formula; symmetry; method; result
Pt2Mo-type MoNi2; Immm; DFT-PBE; "volume of the unit cell 74.23 Å³; number of atoms in the cell 6; volume per atom 12.37 Å³"
rock salt InTe; -; PET-OMat-S (machine-learned potential); volume of the unit cell (Z = 4) 249.2 Å³
MgZr3Zn4; I4/mmm; DFT-r2SCAN; unit cell volume (16 atoms) 286.2 Å³
LiInSeS; F-43m; r²SCAN+rVV10; "cell volume 1270 Å³; number of atoms in the cell 64"
TiAgZn2; Fm-3m; DFT (LDA); volume of the unit cell (16 atoms) 227.2 Å³
KAlSe2; C2; DFT-r2SCAN; "volume of the conventional unit cell (Z = 4) 549.2 Å³; volume per atom 34.33 Å³"
Bi2Co2O5; Pc; r²SCAN+U+rVV10; "volume of the conventional unit cell (18 atoms) 254.9 Å³; volume per atom 14.16 Å³"
AlVSi2O8; C2; r²SCAN+U; "unit cell volume 416.9 Å³; number of atoms in the cell 24"